Calculated properties

CdGd3O (space group R-3m, no. 166) by PBEsol+U → total magnetic moment 0.00 μB/formula unit
Na4Se4Si (space group I-42m, no. 121) by r²SCAN → net magnetic moment 0.00 μB/formula unit
Ba2Bi2Ca2O (space group I4/mmm, no. 139) by r2SCAN+rVV10 → net magnetic moment 0.00 μB per formula unit
NiSiSe (space group Pca21) by r²SCAN → net moment 0.00 μB/formula unit
C2Ta2Zr (space group R-3m, no. 166) by PBEsol → magnetic moment 0.00 μB/formula unit
AgCl6KRu (space group P312, no. 149) by r2SCAN+rVV10 (remark: another spin order may be lower) → magnetic moment 2.00 μB per formula unit
Li2Ti3Pt2CuAl3 (space group Imm2) by B3LYP → total spin moment per formula unit 0.00 μB
ErFeO3 orthoferrite by PBEsol (remark: in its own antiferromagnetic order; 4f moments left out) → net magnetic moment 0.00 μB per formula unit
NiRh3Sr2 (space group R-3m, no. 166) by r²SCAN → net magnetic moment 0.13 μB per formula unit
C6Ti5V4 (space group C2/m, no. 12) by r²SCAN → net magnetic moment per f.u. 0.00 μB
brannerite-type O6V2Zn by r2SCAN+rVV10 → total spin moment 0.00 μB/formula unit
CuGe2P3 (space group Imm2, no. 44) by HSE06 → magnetic moment per formula unit 0.00 μB